* Ir₃Nb₂Rh₃ [No. 47]: r2SCAN colour CIELAB (L*) 83, colour CIELAB (a*) 2, colour CIELAB (b*) -3, colour CIELAB (C*) 4
* Ba₃Pt₂Sb₃ [No. 63]: r2SCAN+rVV10 colour CIELAB (L*) 71, colour CIELAB (a*) 0.00, colour CIELAB (b*) 7, colour CIELAB (C*) 7